Calculated properties

WSi2N4/tin selenide vdW heterojunction | r2SCAN+rVV10 with HSE06 band edges (remark: this method failed a lab check: barrier for holes) | hole barrier from the lower sheet into the upper 1.081 eV
MoSSe/ZrSeS vdW heterojunction | r2SCAN+rVV10 with HSE06 band edges (remark: this method failed a lab check: barrier for holes) | hole barrier from the lower sheet into the upper -0.623 eV
SnO on InSe | r2SCAN+rVV10 with HSE06 band edges (remark: this method failed a lab check: barrier for holes) | hole barrier from the lower sheet into the upper -0.302 eV
molybdenum ditelluride/lead iodide vdW heterojunction | r2SCAN+rVV10 with HSE06 band edges (remark: this method failed a lab check: barrier for holes) | hole barrier from the lower sheet into the upper -1.72 eV
Mo0.25W0.75Se2/SnSb2Te4 vdW heterojunction | r2SCAN+rVV10 with HSE06 band edges (remark: this method failed a lab check: barrier for holes) | hole barrier from the lower sheet into the upper 0.359 eV
BiClTe/molybdenum diselenide vdW heterojunction | r2SCAN+rVV10 with HSE06 band edges (remark: this method failed a lab check: barrier for holes) | hole barrier from the lower sheet into the upper 0.342 eV
magnesium iodide/hafnium disulfide vdW heterojunction | r2SCAN+rVV10 with HSE06 band edges (remark: this method failed a lab check: barrier for holes) | hole barrier from the lower sheet into the upper -0.121 eV